Computed values

r²SCAN+rVV10 gives Br2Ca2CuO2 [No. 139] a magnetic moment of 0.00 μ_B/atom.

r²SCAN+rVV10 gives Cl6Na3Tb [No. 165] a density ρ of 2.89 g/cm³ and an energy relative to the most stable decomposition products of 15 meV atom⁻¹.

DFT-PBE predicts that Cu3In2O6Sc [No. 12] (uniaxial ε_[100] = -2.25%, ε_⊥ = 0) has a mean distance to the closest neighbouring atom of 1.908 angstrom, a shortest Cu–neighbor distance in the first coordination shell of 1.818 angstrom and a d_max from Cu to its first coordination shell of 1.827 angstrom.

optB86b-vdW gives B2 AlIr [No. 221] ((001) in-plane biaxial strain of -1%) a ρλ product along [001] of 12.89 10⁻¹⁶ Ω m², an elastic strain energy of 2.611 meV atom⁻¹ and a mean in-plane stress σ_∥ (positive = tensile) of -2.182 GPa.

DFT (r2SCAN) gives CsPbTl [No. 8] (nonmagnetic calculation) a density ρ of 6.61 g/cm³ and a cohesive energy per atom of 2.07 eV per atom.

DFT (r2SCAN) gives Fe2PV [No. 139] a density ρ of 7.39 g/cm³, an energy relative to the most stable decomposition products of 335 meV atom⁻¹, a cohesive energy per atom of 4.54 eV per atom and a D(E_F) of 0.42 per eV per atom.

DFT-PBE predicts that BLiO [No. 74] has a density ρ of 2.46 g/cm³, an energy relative to the most stable decomposition products of 585 meV atom⁻¹, a cohesive energy per atom of 4.85 eV per atom and a D(E_F) of 0.01 per eV per atom.

DFT (r2SCAN) predicts that AgAs2La [No. 11] (nonmagnetic calculation) has an E_f of -0.96 eV per atom.

r²SCAN+U gives Fe2NaO8P2 [No. 51] a density ρ of 3.75 g/cm³, an energy relative to the most stable decomposition products of 52 meV atom⁻¹ and a D(E_F) of 0.20 per eV per atom.

r²SCAN, quasi-harmonic to first order predicts that Al9Ir3La2 [No. 63] has a r²SCAN orientation-averaged coefficient of linear thermal expansion at 300 K of 8.9 ppm/°C, a linear thermal expansivity α averaged from 300 K to 1000 K using the r2SCAN meta-GGA of 9.6 ppm/°C, a Grüneisen γ (300 K, r²SCAN) of 1.56 and an α_V B_T (300 K, r²SCAN) of 3.36 MPa/K.

PBE+D3(BJ) predicts that an isolated sheet of CrGeTe3 [No. 148] (N = 2 layers) has an energy of cleavage of 0.45 J/m².

hybrid DFT (HSE06) predicts that HgO4U [No. 65] has a calculated band gap of 3.42 eV.

r²SCAN+U+rVV10 gives Mo2O6TiV [No. 146] a maximum on-site magnetic moment of 2.01 Bohr magnetons and a magnetization of 0.00 T.

r²SCAN+D4 predicts that Bi2Po3 [No. 164] has a density ρ of 9.16 g/cm³ and an energy relative to the most stable decomposition products of 10 meV atom⁻¹.

DFT-PBE gives Al3CoLi6 [No. 123] a maximum on-site magnetic moment of 0.51 Bohr magnetons, a magnetization of 0.00 T, an abs(P(E_F)) of 0.0 % and an energy advantage of parallel spin alignment over the best alternative arrangement of 0.0 meV per magnetic atom.

AMSET (r²SCAN's bands fitted to HSE06's, with spin-orbit coupling) predicts that Be2S3Zn [No. 36] has a polar optical phonon (POP) fraction of intrinsic hole scattering at 300 K of 89 %.